Simulation summary

According to r2SCAN, NaGaTe2 [C2/m, no. 12] has a cell volume V of 220.8 Å³ and a number of atoms in the cell of 8. At the r²SCAN+rVV10 level, Rb3Ce2US6 [C2/m] shows a cell volume V (Z = 2) of 703.7 Å³ and a volume per atom of 29.32 Å³.